Ni4SeO3 in I-42m, tetragonal by DFT-r2SCAN → unit cell volume (16 atoms) 186.5 Å³
WC-type TaN by DFT (LDA) → unit cell volume 20.85 Å³, number of formula units Z 1, volume per atom 10.43 Å³
cristobalite-type BAsO4 by DFT-HSE06 → unit cell volume 139.6 Å³, number of atoms in the cell 12, volume per atom 11.63 Å³
Li3Mg3Cu in R3m, rhombohedral by DFT-r2SCAN → unit cell volume (hexagonal axes) 386.8 Å³, number of formula units Z 3
In3P2Sb in I-4m2, tetragonal by DFT (LDA) → unit cell volume 330.7 Å³, number of formula units Z 2
CuTl5 in P4/mmm by DFT-r2SCAN → unit cell volume (Z = 1) 158.0 Å³
Pb4Ge2TeSe5 in C2/m, monoclinic by PET-OMAD-S (machine-learned potential) → unit cell volume 642.6 Å³, number of formula units Z 2
Mo2Ni in Fm-3m, cubic by DFT (LDA) → unit cell volume 180.3 Å³, number of atoms in the cell 12
Hf2TiO6 in P42/mnm, tetragonal by r²SCAN+D3(BJ) → unit cell volume 211.3 Å³, number of formula units Z 2
BaWON2 in Pc, monoclinic by DFT-r2SCAN → unit cell volume 144.4 Å³, number of atoms in the cell 10, volume per atom 14.44 Å³
Ti2MnSi2 in C2/m, monoclinic by DFT-r2SCAN → unit cell volume (20 atoms) 287.6 Å³, volume per atom 14.38 Å³
Ca4Sn2TeSe5 in C2/m, monoclinic by DFT-HSE06 → unit cell volume 670.0 Å³, number of atoms in the cell 24
Sr3IrO5 in Pnnm, orthorhombic by DFT-r2SCAN → unit cell volume (Z = 8) 1052 Å³, volume per atom 14.61 Å³
CdThTeO6 in P-31c by DFT-r2SCAN → unit cell volume (Z = 2) 254.0 Å³
Hf2CoSn in P21/m, monoclinic by PET-OMat-S (machine-learned potential) → unit cell volume 156.3 Å³, number of formula units Z 2, volume per atom 19.54 Å³
Au5In in R32, rhombohedral by DFT-r2SCAN → unit cell volume (hexagonal axes, 18 atoms) 325.6 Å³